Task: estimate the MACE-MPA-0 (machine-learned potential) result for PdFe intermetallic [Pm-3m, No. 221] (remark: not the ground state).
Answer: volume of the conventional unit cell 28.70 Å³ and number of atoms in the cell 2

Task: estimate the GGA-PBEsol result for the yttrium palladium germanide YPd2Ge2 [P4/nmm, No. 129].
Answer: volume of the conventional unit cell 179.4 Å³ and number of formula units Z 2

Q: What does GGA-PBEsol give for IrPdSi2 [Pmn21]?
A: The volume of the conventional unit cell is 114.4 Å³, the number of atoms in the cell is 8 and the volume per atom is 14.30 Å³.

Task: estimate the GGA-PBEsol result for CaNi3 [R-3m].
Answer: volume of the conventional unit cell (hexagonal axes, 36 atoms) 500.3 Å³

Task: estimate the PET-MAD-S 1.6+D3(BJ) (machine-learned potential) result for β-sodium thioantimonate.
Answer: volume of the conventional unit cell 353.3 Å³, number of formula units Z 2 and volume per atom 22.08 Å³

Task: estimate the vdW-DF3-opt2 result for In2Al4N5As [P3m1].
Answer: volume of the conventional unit cell 167.1 Å³, number of atoms in the cell 12 and volume per atom 13.93 Å³

Task: estimate the PET-OMAD-S (machine-learned potential) result for the tantalum vanadium boride TaV2B6 [R-3m, No. 166].
Answer: volume of the conventional unit cell (hexagonal axes, 27 atoms) 221.2 Å³ and volume per atom 8.194 Å³

Task: estimate the AM05 result for NbRu2Al intermetallic [Fm-3m, No. 225].
Answer: volume of the conventional unit cell 230.0 Å³ and number of formula units Z 4

Task: estimate the r2SCAN+rVV10 result for the magnesium zirconium nitride MgZr5N6 [C2/m, No. 12].
Answer: volume of the conventional unit cell 281.8 Å³ and number of atoms in the cell 24

Q: What does LDA give for Sn3C2Ge [P3m1, No. 156]?
A: The volume of the conventional unit cell is 232.1 Å³ and the number of atoms in the cell is 12.

Q: What does GGA-PBE give for In3P2As [P3m1, No. 156]?
A: The volume of the conventional unit cell (6 atoms) is 164.9 Å³ and the volume per atom is 27.49 Å³.

Task: estimate the MACE-MPA-0 (machine-learned potential) result for the lithium aluminum gallium oxide Li4Al3GaO8 [C2, No. 5].
Answer: volume of the conventional unit cell 356.2 Å³ and number of atoms in the cell 32